Q: What does GGA-PBEsol give for RbSc5Se6Te2 (No. 8)?
A: The cell volume is 743.5 Å³, the number of atoms in the cell is 28 and the volume per atom is 26.55 Å³.

Q: What does GGA-PBEsol give for Bi2PbSr (No. 123)?
A: The unit cell volume (4 atoms) is 123.8 Å³.

Q: What does HSEsol give for L21 AlNi2Ta?
A: The cell volume V (Z = 4) is 204.3 Å³ and the volume per atom is 12.77 Å³.

Q: What does r²SCAN give for Cu3Se4V (No. 215)?
A: The unit cell volume (8 atoms) is 174.5 Å³ and the volume per atom is 21.82 Å³.

Task: estimate the GGA-PBE result for LaGeGa (I-4m2).
Answer: conventional cell volume 284.4 Å³, number of atoms in the cell 12 and volume per atom 23.70 Å³

Q: What does r²SCAN give for Co7Pt (P-6m2)?
A: The unit cell volume (8 atoms) is 90.96 Å³.

Q: What does GGA-PBEsol give for CoFeO5Ti (No. 8)?
A: The cell volume V is 320.3 Å³ and the number of formula units Z is 4.

Task: estimate the r²SCAN result for Cu3Pd12Sn4 (No. 176).
Answer: unit-cell volume 585.2 Å³, number of formula units Z 2 and volume per atom 15.40 Å³